Computed values

Q: What does r2SCAN meta-GGA give for MgRh2In (Fm-3m)?
A: The V/N is 15.6 A^3/atom.

Task: estimate the r2SCAN meta-GGA result for InZn₂Hf₂ (Cmmm, no. 65).
Answer: formation enthalpy -0.29 eV per atom

Q: What does r2SCAN with HSE06 band edges give for Sn on Bi's site in CaBi2Ta2O9 (Cmc21)?
A: The zero-phonon energy for hole capture at a centre of charge -1 is 2.29 eV, the lattice relaxation energy for hole capture by the -1 charge state is 1.11 eV, the mean energy of the phonons coupled to hole capture by a centre of charge -1 is 45 meV, the lower limit of the Huang-Rhys parameter for hole capture at q = -1 is 24.3, the classical activation barrier to radiationless hole capture at a centre of charge -1 is 0.32 eV and the peak emission energy E_em for hole capture at charge -1 (if radiative) is 1.18 eV.

Q: What does r2SCAN+SOC give for Ni₃La₂Si (P6̄m2, no. 187)?
A: The V/N is 19.7 A^3/atom.

Q: What does r2SCAN meta-GGA give for PtPd₂Ni₆ (P4₂/mnm, no. 136)?
A: The net magnetization is 0.65 μB/atom.

Q: What does r2SCAN meta-GGA give for HgPd₃H (Pm3̄m, no. 221)?
A: The 450 nm reflectance is 51 %, the 550 nm reflectance is 54 %, the 633 nm reflectance is 59 % and the 650 nm reflectance is 59 %.

Task: estimate the r2SCAN meta-GGA result for PtNi₂Si₄ (R3̄m, no. 166).
Answer: plasma frequency ω_p 6.39 eV, RMS Fermi velocity 9.20 ×10⁵ m/s, ρ·λ 11.3 ×10⁻¹⁶ Ω m², ħω_p,min 4.19 eV, ħω_p (max) 7.24 eV and resistivity–mean free path product along the best axis 8.84 ×10⁻¹⁶ Ω m²

Q: What does HSE06 hybrid DFT give for Cl on C's site next to interstitial F in 4H-SiC (P63mc)?
A: The (+1/+2) defect level above the top of the valence band is 2.25 eV, the (+1/+2) defect level below the bottom of the conduction band is 0.89 eV, the (0/+1) defect level above the top of the valence band is 2.51 eV, the donor ionization energy (0/+1) is 0.63 eV, the acceptor ionization energy (-1/0) is 2.98 eV and the (-1/0) defect level below the bottom of the conduction band is 0.16 eV.

Q: What does r2SCAN meta-GGA give for NH4NaLi2(SO4)2 (C2)?
A: The electron density-of-states effective mass is 0.60 m₀, the effective density of states for electrons at T = 300 K is 1.2e+19 cm^-3, the gap to the next-higher conduction band is 0.55 eV, the m_h* is 15 m₀, the valence-band density-of-states effective mass is 14 m₀ and the N_v at 300 K is 1.3e+21 cm^-3.

Task: estimate the rMS-RPBEl result for AlInTe₃ (Cc, no. 9).
Answer: V/N 36.8 A^3/atom

Task: estimate the r2SCAN+rVV10 result for chalcopyrite BeSiAs₂ (I4̄2d, no. 122).
Answer: formation enthalpy -0.30 eV per atom

Q: What does r2SCAN meta-GGA give for MoV₃S₆ (P6₃22, no. 182)?
A: The Fermi-level DOS projected onto Mo 4d orbitals (per eV per Mo atom) is 0.15, the Fermi-level DOS projected onto V 3d orbitals (per eV per V atom) is 0.034 and the Fermi-level DOS projected onto S 3p orbitals (per eV per S atom) is 0.004.

Task: estimate the HISS+SOC result for CBr₄ (I4̄2m, no. 121) (remark: doubtful).
Answer: hole effective mass (harmonic mean over directions) 2.531 m₀

Q: What does r2SCAN+rVV10 shifted to the HSE06 gap give for C₁₀H₁₂N₂O (P1̄, no. 2)?
A: The static index of refraction (electronic only) is 1.82, the ε_inf is 3.30, the refractive index at 589 nm is 1.90, the Δn(λ → ∞) is 0.625, the birefringence value (Δn) at λ = 589 nm is 0.781 and the direct optical absorption onset E_onset at 1 μm⁻¹ is 3.78 eV.

Q: What does PBE0 give for the O–Y complex (O_N–Y_Al) in 2H-AlN?
A: The (-1/+1) defect level above the top of the valence band is 5.39 eV.

Task: estimate the TPSS result for Al₃AgZr₄ (Pmmm, no. 47).
Answer: V/N 19.2 A^3/atom

Q: What does AFQMC give for CdSiO₃ (Pm3̄m, no. 221)?
A: The bulk modulus B_0 is 259 GPa.

Q: What does r2SCAN with HSE06 band edges give for a Ti₃Pt/Si(111) Schottky junction (remark: this method failed its lab check)?
A: The n-type SBH is 0.28 eV and the p-type SBH is 0.84 eV.

Task: estimate the r2SCAN meta-GGA result for Cd3In3Bi3SeS2 (Cm).
Answer: formation enthalpy -0.36 eV per atom

Q: What does r2SCAN meta-GGA give for Al₃RhNi₂Hf₃ (P6̄2m, no. 189)?
A: The volume-normalized absorption cross section of a small nanosphere in water (400–700 nm) is 12 μm²/μm³ and the volume-normalized absorption cross section of a small nanosphere in water (700–1350 nm) is 5.0 μm²/μm³.

Task: estimate the r2SCAN+rVV10 result for Ag3InHfTe4 (P-43m).
Answer: band center ε_5d − E_VBM of occupied Hf states -2.35 eV, 5s-projected electron count per Te site in the occupied bands 1.8, band center ε_5s − E_VBM of occupied Te states -11.03 eV, 5p-projected electron count per Te site in the occupied bands 4.5 and band center ε_5p − E_VBM of occupied Te states -2.50 eV

Q: What does r2SCAN meta-GGA give for GdNaFr₂F₆ (Fm3̄m, no. 225)?
A: The electron density-of-states effective mass is 31 m₀, the effective density of states for electrons at T = 300 K is 4.3e+21 cm^-3, the energy separation to the next conduction band of the same spin is 0.14 eV, the energy separation to the opposite-spin conduction band minimum is 0.49 eV, the m_h* is 20 m₀ and the valence-band density-of-states effective mass is 20 m₀.

Task: estimate the r2SCAN+rVV10 with HSE06 band edges result for trigonal TiS₂(0001) on an InSe(0001) (P6̄m2) substrate.
Answer: valence band discontinuity ΔE_v (positive if higher in TiS₂) -0.27 eV and conduction band discontinuity ΔE_c (positive if higher in TiS₂) -0.76 eV

Q: What does r2SCAN meta-GGA give for SnInNi₃Se₂ (R3̄m, no. 166)?
A: The Ni-site V_zz is 2.22 ×10²¹ V/m², the Ni quadrupolar asymmetry parameter η_Q is 0.47, the absolute value of the nuclear quadrupole coupling constant of nickel is 8.71 MHz, the Ni NQR frequency ν_NQR (highest line) is 4.51 MHz, the In-site V_zz is -21.0 ×10²¹ V/m² and the In quadrupolar asymmetry parameter η_Q is 0.00.

Q: What does PBEsol+SOC give for MnMgSe₂ (P4̄m2, no. 115) (at 6 GPa)?
A: The largest single-site spin moment (m_max) is 4.209 μ_B and the maximum on-site orbital magnetic moment (absolute value) is 0.013 μ_B.

Q: What does r2SCAN+U give for Co₄SrO₈ (C2/m, no. 12) (evaluated at temperature T = 600 K)?
A: The median MFP of heat-carrying phonons is 11 nm, the median heat-carrier speed is 4.2 km s⁻¹ and the median heat-carrier lifetime is 2.6 ps.

Task: estimate the r2SCAN+U result for PuPmO₄ (R3̄m, no. 166).
Answer: formation enthalpy -3.48 eV per atom

Task: estimate the HSE06+BSE result for C₁₄H₁₄N₄O₆ (P1̄, no. 2) (at 2 GPa).
Answer: exciton binding energy (lowest direct state) 1.419 eV

Q: What does HSE06+D3(BJ) give for Zn₂SnMgO₄ (Imm2, no. 44)?
A: The calculated band gap is 2.72 eV.

Task: estimate the r2SCAN+rVV10 result for C₁₆H₈BrClF₃NO (P1̄, no. 2).
Answer: average Bader charge of F -0.68 e

Q: What does r2SCAN meta-GGA give for Am₃Mg₂Sb₃O₁₄ (R3̄m, no. 166)?
A: The 5p-projected electron count per Sb site in the occupied bands is 1.1, the band center ε_5p − E_VBM of occupied Sb states is -7.05 eV, the 2p-projected electron count per O site in the occupied bands is 5.0 and the band center ε_2p − E_VBM of occupied O states is -4.62 eV.

Task: estimate the HSE06+SOC result for positive charge carriers (holes) in sphalerite-type CdTe.
Answer: thermoelectric power at 900 K and a carrier density of 1e+18 cm⁻³ 616 μV K⁻¹, thermoelectric power at 900 K and a carrier density of 1e+19 cm⁻³ 419 μV K⁻¹, thermoelectric power at 900 K and a carrier density of 1e+20 cm⁻³ 229 μV K⁻¹ and thermoelectric power at 900 K and a carrier density of 1e+21 cm⁻³ 89 μV K⁻¹